Simulation summary

| formula | space group | theory | unit cell volume [Å³] | number of formula units Z |
|---|---|---|---|---|
| Pt$_5$Au$_4$ | I4/mmm | r2SCAN meta-GGA | 291.7 | 2 |